r2SCAN+rVV10 gives manganese antimonide (MnSb₄) (C2/m) a net spin moment of 0.00 μ_B/atom. r2SCAN+U gives niobium vanadium oxide (Nb₂VO₅) (Cmc2₁) a net spin moment of 0.00 μ_B/atom. r2SCAN predicts that EuCrO3 (Pnma) (remark: not the ground state) has a net spin moment of 1.80 μ_B/atom. r2SCAN gives MnFe₃Ni₈ intermetallic (Fmmm) (under +1.5% shear between [001] and [010]) a net spin moment of 1.53 μ_B/atom. r2SCAN predicts that Ce₂CrIrO₂P₂ (P-4m2) has a net spin moment of 0.47 μ_B/atom. r2SCAN predicts that sodium barium ruthenium oxide (NaBaRu₂O₈) (C2/m) has a net spin moment of 0.00 μ_B/atom. r2SCAN+U gives sodium iron oxide (Na₃Fe₅O₉) (C2/c) a net spin moment of 0.00 μ_B/atom. r2SCAN gives CaSO4 (P6222) a net spin moment of 0.00 μ_B/atom. r2SCAN gives lanthanum tin nitride (La₄Sn₂N) (P2₁/m) a net spin moment of 0.12 μ_B/atom. r2SCAN gives titanium nickel germanide (TiNi₅Ge) (I4/mmm) a net spin moment of 0.00 μ_B/atom. r2SCAN gives TiTa₆Nb intermetallic (Amm2) a net spin moment of 0.00 μ_B/atom. PBEsol gives MnCo8Pt2Pd (Amm2) a net spin moment of 1.48 μ_B/atom. r2SCAN+rVV10 gives Ga2Te3 (Cc) a net spin moment of 0.00 μ_B/atom. r2SCAN+rVV10 predicts that AlF₄NO (P4bm) has a net spin moment of 0.00 μ_B/atom. r2SCAN gives MnFeGa intermetallic (P6₃/mmc) a net spin moment of 1.96 μ_B/atom. r2SCAN predicts that Ti₂MnFe₃ intermetallic (P6₃/mmc) has a net spin moment of 1.16 μ_B/atom.